Computed values

Within r2SCAN, intermetallic TiZnIn [P6_3/mmc] is found to have a Zn–In nearest-neighbor distance of 2.60 Å and a Ti–Zn nearest-neighbor distance of 3.00 Å.
Within r²SCAN+D3(BJ), a neutral platinum vacancy defect (site 2 of 3) in ZrSnPt3Se10 (zirconium tin platinum selenide) [P3m1] (45-atom cell) is found to have an average outward displacement of the defect's nearest neighbors of 0.065 Å and a maximum displacement of a host atom from its unrelaxed position of 0.181 Å.